Simulation summary

Formula  Symmetry  Case  Theory  Result
BaRuP  P4/nmm  fixed SrRuP cell  r2SCAN  mean distance to the nearest neighbour 2.634 Å; mean distance from the Ba site to its 8 nearest neighbours 3.342 Å
PtSnO4  P-42_1m  -  Boltzmann equation in the hybrid HSE06  share of the lattice thermal conductivity that is tunnelling between modes at 300 K by the Boltzmann equation in HSE06 0.65 %; ratio of the best direction's lattice thermal conductivity to the worst's at 300 K by the Boltzmann equation in HSE06 1.42; lattice thermal conductivity in its worst direction at 300 K by the Boltzmann equation in HSE06 30.55 W/(m K); mean width of the phonons, as a share of their frequency, at 300 K by the Boltzmann equation in HSE06 0.51 %; mean lattice thermal conductivity in HSE06 at 300 K 34.9 W/(m K)